At the r²SCAN level, CaRuF5 in P21/c shows a convex hull distance ΔE_hull of 38 meV/atom, a crystal binding energy relative to isolated atoms of 4.68 eV per atom and a D_calc of 3.86 g/cm³.

According to r²SCAN, In2O3 in C2/m has a hole effective mass (harmonic mean over directions) of 1.220 mₑ.

According to r²SCAN+rVV10 with HSE06 band edges, tetragonal MgF2 (100) on monoclinic In2Ge2O7 (111), fit 2 has a barrier height for holes going from the film to the substrate of -3.03 eV and a barrier height for electrons going from the substrate to the film of 2.72 eV.

At the r²SCAN level, a (110)-oriented surface of GdFeNi2Cu2 in Cmmm shows a specific surface energy of 1.77 J m-2.